{"compound": "Co2AgAl intermetallic", "space_group": "P4/mmm", "method": "HSE06", "remark": "doubtful: it relaxed to a cell whose proportions differ from the given one's by over 8%", "conventional cell volume (Z = 1) [Å³]": 55.25, "volume per atom [Å³]": 13.81}
{"compound": "Rh5Sn intermetallic", "space_group": "Cmmm", "method": "PBEsol", "conventional cell volume [Å³]": 173.0, "number of atoms in the cell": 12, "volume per atom [Å³]": 14.42}
{"compound": "hexagonal close-packed Zn", "method": "PET-OMat-S (machine-learned potential)", "conventional cell volume (2 atoms) [Å³]": 30.13}
{"compound": "Mg3Ge6P8", "space_group": "P4_332", "method": "r2SCAN", "conventional cell volume (Z = 4) [Å³]": 1512}
{"compound": "AlUO3", "space_group": "Pm-3m", "method": "r²SCAN+U", "conventional cell volume (Z = 1) [Å³]": 53.65}
{"compound": "La2AlSe5 (lanthanum aluminum selenide)", "space_group": "P2_1/m", "method": "r²SCAN+rVV10", "conventional cell volume (Z = 8) [Å³]": 1735}
{"compound": "MgTiRhIr", "space_group": "F-43m", "method": "PBEsol", "conventional cell volume [Å³]": 229.4, "number of atoms in the cell": 16, "volume per atom [Å³]": 14.34}
{"compound": "Ta5NbC3 (tantalum niobium carbide)", "space_group": "P3m1", "method": "MACE-MPA-0 (machine-learned potential)", "conventional cell volume [Å³]": 124.7, "number of atoms in the cell": 9}
{"compound": "Mn2NiMoO6 (manganese nickel molybdenum oxide)", "space_group": "R3", "method": "SevenNet-l3i5 (machine-learned potential)", "conventional cell volume (hexagonal axes) [Å³]": 343.4, "number of atoms in the cell": 30}
{"compound": "Ba3GaAlSn2 intermetallic", "space_group": "Imm2", "method": "PET-MAD-S 1.6 (machine-learned potential)", "conventional cell volume (Z = 2) [Å³]": 497.5}
{"compound": "In2SbBi", "space_group": "I-42d", "method": "PBEsol", "conventional cell volume (16 atoms) [Å³]": 579.7}
{"compound": "BaPbTi2O6 (barium lead titanium oxide)", "space_group": "Amm2", "method": "PBE", "conventional cell volume [Å³]": 265.5, "number of formula units Z": 2}